Task: estimate the WC result for lanthanum orthotantalate in Cmc21, #36 (remark: doubtful: it includes the strain energy of another functional's geometry).
Answer: relative energy vs. the Pbca polymorph -12.80 meV per atom